First-principles data

| Formula | Space group | Functional | Result |
|---|---|---|---|
| Fe2NiB | Pnma | r²SCAN | conventional cell volume (Z = 4) 156.3 Å³ |
| CdGeP2 chalcopyrite | - | GGA-PBEsol | unit cell volume 354.7 Å³; number of atoms in the cell 16; volume per atom 22.17 Å³ |
| CdSnO3 | Cmcm | GGA-PBEsol | volume of the unit cell (Z = 4) 240.5 Å³ |
| Te2O3F2 | P-1 | SevenNet-0+D3(BJ) (machine-learned potential) | unit-cell volume (Z = 2) 189.2 Å³ |